DFT results

r²SCAN + SOC predicts that La2CrRh3As4 (P-4m2, #115) has a m_orb(La) for M ∥ a of -0.001 Bohr magnetons.

r²SCAN + SOC predicts that VCoNiGa (I-4m2, #119) has a Co orbital moment for magnetization along the c axis of 0.034 Bohr magnetons, a Ni orbital moment for magnetization along the c axis of 0.023 Bohr magnetons, a m_orb(Co) for M ∥ a of 0.034 Bohr magnetons and a m_orb(Ni) for M ∥ a of 0.023 Bohr magnetons.

r²SCAN + SOC gives MnRhP (Pnma) an orbital moment μL of Rh for b-axis magnetisation of 0.010 Bohr magnetons, an orbital moment μL of P for b-axis magnetisation of 0.001 Bohr magnetons and a m_orb(P) for M ∥ a of 0.002 Bohr magnetons.

r²SCAN + SOC gives VMnIr6 (P4/mmm, #123) a V orbital moment for magnetization along the c axis of 0.013 Bohr magnetons, a Mn orbital moment for magnetization along the c axis of 0.101 Bohr magnetons, a m_orb(V) for M ∥ a of -0.006 Bohr magnetons and a m_orb(Mn) for M ∥ a of 0.064 Bohr magnetons.